Zr3O3N2 (#63) by DFT-r2SCAN → rms displacement along one axis (N, 0 K) 5.0 pm, rms displacement along one axis (N, 300 K) 6.5 pm, rms displacement along one axis (O, 0 K) 5.8 pm, rms displacement along one axis (O, 300 K) 8.4 pm, rms displacement along one axis (Zr, 0 K) 3.2 pm, rms displacement along one axis (Zr, 300 K) 5.7 pm